KFe2Se3 [Cmcm], at 300 K / r2SCAN / 50% thermal conductivity accumulation frequency at 100 nm grain size 89 cm-1 / 90% thermal conductivity accumulation frequency at 100 nm grain size 252 cm-1